We ran r²SCAN, harmonic on NiAs-type ScTe (P63/mmc) and found that its r2SCAN ratio of the top to the bottom of the first phonon gap (1 if gapless) is 1, its zero-point energy EZP from r2SCAN phonons is 26.4 meV/atom and its r²SCAN-calculated S_vib at 298 K is 74.2 J/(mol K). When L21 Co₂FeAl is calculated with r²SCAN, harmonic, the r2SCAN ratio of the top to the bottom of the first phonon gap (1 if gapless) is 1.23, the zero-point energy EZP from r2SCAN phonons is 47.6 meV/atom and the r²SCAN-calculated S_vib at 298 K is 90.0 J/(mol K).